DFT results

compound, symmetry, method, result
LaMg₂VN₄, "Pmn2₁, orthorhombic", r2SCAN, hole effective mass along a 0.92 m₀; effective mass of holes in the b direction 3.4 m₀; hole effective mass along c 6.5 m₀
MgSiO3, Pbcn, r2SCAN, hole effective mass along c 2.1 m₀; hole effective mass along a 8.3 m₀; effective mass of holes in the b direction 20 m₀
BaAg₂SnSe₂S₂, "C2, monoclinic", r2SCAN+rVV10, effective mass of holes in the b direction 0.33 m₀; hole effective mass along c 0.37 m₀; effective hole mass m_h along the reciprocal axis a* 0.76 m₀
Nd₃Ti₃O₈Se₂, "P2₁/m, monoclinic", r2SCAN+U, effective mass of holes in the b direction 11 m₀; hole effective mass along a 26 m₀